With DFT (PBEsol), we obtain for Ag1 Au2 Pt1 in #10 a unit cell volume of 195.7 Å³ and a number of formula units Z of 3.

With DFT-LDA, we obtain for KSeO2F in P21/m a cell volume V (10 atoms) of 166.1 Å³.

Calculations on Au1 Pt4 Sc1 in #216 with r²SCAN+rVV10 yield a unit cell volume of 404.5 Å³, a number of atoms in the cell of 24 and a volume per atom of 16.86 Å³.

Calculations on O4 P1 V1 in #62 with r²SCAN+U yield a conventional cell volume (Z = 4) of 280.1 Å³.

Calculations on Co1 Fe1 Si1 in #164 with DFT (PBE) yield a unit cell volume (6 atoms) of 65.61 Å³.

Calculations on C1 Ni2 S1 W2 in #31 with SevenNet-0 (machine-learned potential) yield a unit cell volume of 141.6 Å³ and a number of formula units Z of 2.

Calculations on Au1 Cl6 Cs2 P1 in #123 with PET-OMAD-S (machine-learned potential) yield a volume of the conventional unit cell of 265.5 Å³, a number of atoms in the cell of 10 and a volume per atom of 26.55 Å³.

With PET-OMat-S (machine-learned potential), we obtain for Au3 Cu6 Zn2 in #12 a unit cell volume of 307.4 Å³ and a number of atoms in the cell of 22.

Calculations on Ba4Au2AsP in P2/m with DFT (PBEsol) yield a conventional cell volume of 282.6 Å³ and a number of formula units Z of 1.

Calculations on Eu2Pt7 in P63/mmc with r2SCAN meta-GGA yield a volume of the conventional unit cell of 674.3 Å³ and a number of atoms in the cell of 36.

Calculations on SnGeO in Ama2 with r²SCAN+rVV10 yield a volume of the unit cell (156 atoms) of 2956 Å³ and a volume per atom of 18.95 Å³.

With DFT (PBEsol), we obtain for Al3 Ge1 Mn4 in #123 a unit-cell volume of 98.16 Å³ and a number of atoms in the cell of 8.

Calculations on Au4 Ca1 Pd1 Pt1 in #119 with r2SCAN meta-GGA yield a volume of the unit cell (Z = 2) of 259.4 Å³ and a volume per atom of 18.53 Å³.

Calculations on Pb2SeTe in Cm with DFT-LDA yield a volume of the unit cell of 233.4 Å³ and a number of formula units Z of 2.

Calculations on Hf1 Si1 Sm1 in #139 with MACE-MPA-0 (machine-learned potential) yield a unit cell volume (Z = 4) of 277.4 Å³.

Calculations on B2 Cr1 Fe1 in #63 with DFT (PBEsol) yield a volume of the unit cell (Z = 4) of 129.3 Å³.